Computed values

| Crystal | Space group | Theory | Number of electrons in occupied 3d states per Zn atom | E_F-referenced center of mass of the occupied Zn 3d partial DOS [eV] | Number of electrons in occupied 3p states per Al atom | E_F-referenced center of mass of the occupied Al 3p partial DOS [eV] |
|---|---|---|---|---|---|---|
| orthorhombic AlZn2PdIr2Zr3 | Amm2 | DFT (r2SCAN) | 9.9 | -7.23 | 2.3 | -3.16 |